Calculated properties

With B3PW91, we obtain for Cs<sub>2</sub>AcLaSe<sub>3</sub>S (Pm, monoclinic) a theoretical band-gap energy of 3.5 eV. Calculations on BaPdZrTe3 (P21/m) with hybrid DFT (HSE06) yield a theoretical band-gap energy of 0.0 eV. With r2SCAN+rVV10, we obtain for KLi3Ca4Cl12 (Im-3) a theoretical band-gap energy of 6.1 eV. With r2SCAN+U, we obtain for BaFe2O(BO3)2 (R32) a theoretical band-gap energy of 3.4 eV. With DFT (LDA), we obtain for tungsten dinitride (P-6m2, hexagonal) (-1.2% equibiaxial strain in (10-10)) a theoretical band-gap energy of 1.3 eV. Calculations on Y4AuSe2S (P2/m) with DFT (r2SCAN) yield a theoretical band-gap energy of 0.0 eV. As measured, CsBiGeS4 (monoclinic) has a band gap of 2.28 eV. Calculations on CsBiGeS<sub>4</sub> (P2<sub>1</sub>/c, monoclinic) with AM05 yield a theoretical band-gap energy of 1.9 eV. Calculations on Fr<sub>2</sub>MoF<sub>6</sub> (I4/mmm, tetragonal) with hybrid DFT (HSE06) yield a theoretical band-gap energy of 2.3 eV. Calculations on Eu2VMoO8 (I-4) with hybrid DFT (HSE06) yield a theoretical band-gap energy of 0.0 eV. With hybrid DFT (HSE06), we obtain for GaAlN<sub>2</sub> (P3m1, trigonal) a theoretical band-gap energy of 4.2 eV. With B3LYP, we obtain for BeCd<sub>7</sub>SnSi<sub>7</sub>As<sub>12</sub>P<sub>4</sub> (P1, triclinic) a theoretical band-gap energy of 1.7 eV. With HSEsol, we obtain for Zr<sub>2</sub>HfCu<sub>3</sub> (P4/mmm, tetragonal) a theoretical band-gap energy of 0.0 eV. Calculations on PbMg<sub>2</sub>Se<sub>3</sub> (P2<sub>1</sub>/m, monoclinic) with M06-SX yield a theoretical band-gap energy of 1.9 eV. With DFT (r2SCAN), we obtain for Cr<sub>2</sub>PtAu<sub>5</sub> (I4/mmm, tetragonal) a theoretical band-gap energy of 0.0 eV. Calculations on Na<sub>2</sub>FeInO<sub>4</sub> (P2/m, monoclinic) with hybrid DFT (HSE06) yield a theoretical band-gap energy of 3.2 eV. With hybrid DFT (HSE06), we obtain for Rb<sub>3</sub>Ce(PO<sub>4</sub>)<sub>2</sub> (P-3m1, trigonal) a theoretical band-gap energy of 4.6 eV.